| crystal | symmetry | functional | result |
|---|---|---|---|
| rhombohedral Sc₂Y | R-3m | PET-MAD-S 1.6 (machine-learned potential) | cell volume (hexagonal axes, Z = 3) 250.5 Å³; volume per atom 27.84 Å³ |
| hexagonal CsO | P6₃/mmc | GGA-PBE | cell volume (8 atoms) 214.4 Å³ |
| orthorhombic Cs₇PdP₂ | Cmcm | r²SCAN | cell volume 3027 Å³; number of atoms in the cell 40 |
| CmCo3B2 | P6/mmm | r²SCAN | cell volume (6 atoms) 65.70 Å³ |
| hexagonal LuZrCu₂Ga₂ | P-6m2 | HSE | cell volume (6 atoms) 106.1 Å³ |
| tetragonal Cs₂CuAuI₆ | I4/mmm | r²SCAN | cell volume (Z = 2) 827.4 Å³; volume per atom 41.37 Å³ |
| trigonal CsTlSnF₆ | P312 | vdW-DF3-opt2 | cell volume (9 atoms) 203.7 Å³; volume per atom 22.63 Å³ |
| rock-salt PbSe | Fm-3m | optB88-vdW | cell volume 242.3 Å³; number of atoms in the cell 8 |